DFT results

[r2SCAN+rVV10] glassy HfO₂-TiO₂ (40 mol% TiO₂, balance HfO₂) (remark: a learned potential made the glass): phonon heat capacity C_v(100 K) in the harmonic approximation = 0.138 J g⁻¹ K⁻¹, phonon heat capacity C_v(150 K) in the harmonic approximation = 0.213 J g⁻¹ K⁻¹, phonon heat capacity C_v(200 K) in the harmonic approximation = 0.273 J g⁻¹ K⁻¹, phonon heat capacity C_v(250 K) in the harmonic approximation = 0.318 J g⁻¹ K⁻¹, phonon heat capacity C_v(300 K) in the harmonic approximation = 0.351 J g⁻¹ K⁻¹, phonon heat capacity C_v(400 K) in the harmonic approximation = 0.394 J g⁻¹ K⁻¹
[r2SCAN] amorphous Fe54Co18Ta18B10 (remark: a learned potential made the glass): phonon heat capacity C_v(500 K) in the harmonic approximation = 0.321 J g⁻¹ K⁻¹, phonon heat capacity C_v(600 K) in the harmonic approximation = 0.325 J g⁻¹ K⁻¹
[r2SCAN+rVV10] amorphous Sn79Ga13In8 oxide (remark: a learned potential made the glass): phonon heat capacity C_v(100 K) in the harmonic approximation = 0.157 J g⁻¹ K⁻¹, phonon heat capacity C_v(150 K) in the harmonic approximation = 0.237 J g⁻¹ K⁻¹, phonon heat capacity C_v(200 K) in the harmonic approximation = 0.299 J g⁻¹ K⁻¹, phonon heat capacity C_v(250 K) in the harmonic approximation = 0.347 J g⁻¹ K⁻¹, phonon heat capacity C_v(300 K) in the harmonic approximation = 0.382 J g⁻¹ K⁻¹, phonon heat capacity C_v(400 K) in the harmonic approximation = 0.426 J g⁻¹ K⁻¹
[r2SCAN+rVV10] glassy Ge₃₂Se₂₈Te₂₁S₁₉ (remark: a learned potential made the glass): phonon heat capacity C_v(100 K) in the harmonic approximation = 0.209 J g⁻¹ K⁻¹, phonon heat capacity C_v(150 K) in the harmonic approximation = 0.253 J g⁻¹ K⁻¹, phonon heat capacity C_v(200 K) in the harmonic approximation = 0.277 J g⁻¹ K⁻¹, phonon heat capacity C_v(250 K) in the harmonic approximation = 0.290 J g⁻¹ K⁻¹, phonon heat capacity C_v(300 K) in the harmonic approximation = 0.298 J g⁻¹ K⁻¹, phonon heat capacity C_v(400 K) in the harmonic approximation = 0.307 J g⁻¹ K⁻¹
[r2SCAN] melt-quenched amorphous Co₈₁Sc₁₂B₇ (remark: a learned potential made the glass): phonon heat capacity C_v(500 K) in the harmonic approximation = 0.446 J g⁻¹ K⁻¹, phonon heat capacity C_v(600 K) in the harmonic approximation = 0.451 J g⁻¹ K⁻¹
[r2SCAN+rVV10] amorphous As28Ge17Se55 (remark: a learned potential made the glass): phonon heat capacity C_v(500 K) in the harmonic approximation = 0.318 J g⁻¹ K⁻¹, phonon heat capacity C_v(600 K) in the harmonic approximation = 0.320 J g⁻¹ K⁻¹
[r2SCAN+rVV10] glassy Si₀.₆₄Al₀.₃₆O₀.₆₄N₀.₇₉ (remark: a learned potential made the glass): phonon heat capacity C_v(100 K) in the harmonic approximation = 0.195 J g⁻¹ K⁻¹, phonon heat capacity C_v(150 K) in the harmonic approximation = 0.354 J g⁻¹ K⁻¹, phonon heat capacity C_v(200 K) in the harmonic approximation = 0.498 J g⁻¹ K⁻¹, phonon heat capacity C_v(250 K) in the harmonic approximation = 0.622 J g⁻¹ K⁻¹, phonon heat capacity C_v(300 K) in the harmonic approximation = 0.725 J g⁻¹ K⁻¹, phonon heat capacity C_v(400 K) in the harmonic approximation = 0.877 J g⁻¹ K⁻¹
[r2SCAN+rVV10] glassy Al₂O₃-B₂O₃-CaO-SiO₂ (molar ratio 28.1:15.8:28.8:27.3) (remark: a learned potential made the glass): phonon heat capacity C_v(100 K) in the harmonic approximation = 0.278 J g⁻¹ K⁻¹, phonon heat capacity C_v(150 K) in the harmonic approximation = 0.439 J g⁻¹ K⁻¹, phonon heat capacity C_v(200 K) in the harmonic approximation = 0.574 J g⁻¹ K⁻¹, phonon heat capacity C_v(250 K) in the harmonic approximation = 0.685 J g⁻¹ K⁻¹, phonon heat capacity C_v(300 K) in the harmonic approximation = 0.775 J g⁻¹ K⁻¹, phonon heat capacity C_v(400 K) in the harmonic approximation = 0.909 J g⁻¹ K⁻¹